Within r²SCAN, RuMoB4 (#187) is found to have a density of 7.26 g/cm³, an energy above competing phases of 57 meV/atom, a cohesive energy of 6.44 eV/atom and a states at Fermi level of 0.32 per eV per atom.

TmTbK2O4 (#10) was studied in r²SCAN (remark: 4f levels left out), where its computed band gap equals 4.47 eV.

Within DFT-LDA, PdSn3Bi3 (I4mm) is found to have a density of states within about 0.2 eV of the Fermi level of 0.538 states/eV per atom.

Pt2PdCa2 (#15) was studied in r²SCAN, where its plasma frequency equals 3.07 eV, its rms Fermi velocity equals 4.71 ×10⁵ m/s, its resistivity times mean free path equals 26.7 ×10⁻¹⁶ Ω m², its lowest plasma frequency equals 2.50 eV, its highest plasma frequency equals 3.75 eV and its resistivity times mean free path along best axis equals 17.7 ×10⁻¹⁶ Ω m².

Fe3NiAl4 (P4/mmm) was studied in r²SCAN, where its density equals 5.52 g/cm³, its energy above competing phases equals 28 meV/atom, its cohesive energy equals 4.46 eV/atom and its states at Fermi level equals 0.30 per eV per atom.

Within HSE, CuRb2Cl4 (#123) is found to have a computed band gap of 2.97 eV.

SiAsS (P-1) was studied in HSE06+SOC, where its undoped Seebeck coefficient (best conducting, 900 K) equals -502 μV/K and its undoped Seebeck coefficient (third, 900 K) equals -83 μV/K.

Within r2SCAN+U, V2Ho5O12 (#2) is found to have a distance to the next valence band of its spin of 0.96 eV.

Be on B's site in ScIn(BO3)2 (R-3) was studied in r2SCAN with HSE06 band edges (remark: further charges may be stable), where its emission width at 300 K (electron capture at charge 0) equals 0.75 eV.

amorphous Nb0.35Ti0.35Zr0.3O2.175 was studied in r2SCAN+rVV10 (remark: a learned potential made the glass), where its harmonic heat capacity (500 K) equals 0.627 J/(g K) and its harmonic heat capacity (600 K) equals 0.650 J/(g K).

Within r2SCAN+rVV10, HgPbS2 (#166) is found to have an electron mass (in the ab plane) of 0.48 m_e and an electron mass (along c) of 0.35 m_e.

Within r2SCAN+rVV10, amorphous Bi0.64Ba0.36O1.32 (remark: a learned potential made the glass) is found to have a Cahill-Pohl minimum thermal conductivity at 300 K of 0.39 W/(m K), a Cahill-Pohl minimum thermal conductivity at high temperature of 0.40 W/(m K), a longitudinal speed of sound of 2.59 km/s and a transverse speed of sound of 1.40 km/s.

monoclinic GeAs (C2/m) (at 600 K) was studied in r2SCAN+rVV10, where its median speed (heat carriers along the worst direction) equals 0.84 km/s and its median lifetime (heat carriers along the worst direction) equals 28 ps.

Within r2SCAN+U, TiRhF6 (#2) is found to have a mean Bader basin volume (Rh) of 14.8 Å³, a mean Bader basin volume (Ti) of 6.6 Å³ and a mean Bader basin volume (F) of 14.0 Å³.

Within EV93, KPbF3 (Pmmn) is found to have a mean electronic relative permittivity of 2.457 and a long-wavelength refractive index (mean over directions) of 1.567.

Within r²SCAN, BaEuAg2 (Pmn21) is found to have a site moments (Ba) of 0.03 μB and a site moments (Eu) of 6.91 μB.

SnS2O6 (#14) was studied in HSE, where its computed least direct gap equals 4.66 eV, its computed band gap with spin-orbit coupling equals 4.38 eV and its computed least direct gap with spin-orbit coupling equals 4.66 eV.

Within GGA-PBEsol, ZnIn2GeO6 (R3) is found to have an energy of formation of -1.64 eV per atom.

Within HSE, Al2PBi (#166) is found to have a density of states within about 0.4 eV of the Fermi level of 0.336 states/eV per atom.

The (01-12) surface of Zr3NbC4 (R-3m) (ending in half a plane of Zr over 2 C) was studied in r²SCAN, where its surface energy equals 2.82 J/m².

Ir3Ba4O10 (#64) was studied in r²SCAN, where its shear modulus equals 48.1 GPa, its Young's modulus equals 126 GPa, its Poisson ratio equals 0.31, its density equals 8.41 g/cm³, its hydrostatic bulk modulus equals 108 GPa and its universal anisotropy index equals 0.11.

Within r²SCAN, α-Mn-type Re24Sc5 (remark: metallic, and in good metals electrons carry most of the heat) is found to have a bulk over shear modulus of 2.61, a longitudinal sound speed of 5.15 km/s, a transverse sound speed of 2.60 km/s, a mean sound speed of 2.91 km/s, a Debye temperature of 346 K and a minimum lattice thermal conductivity of 0.92 W/(m K).

Within RPA+ on r2SCAN's orbitals, a Frenkel pair (V_O + O_i) in ThO2 (fluorite-type) (remark: not checked against measurements) is found to have a formation energy (far apart and fully charged) of 5.03 eV.

Within r²SCAN, the (221) facet of SnIn2Y (#123) is found to have a surface energy of 0.68 J/m².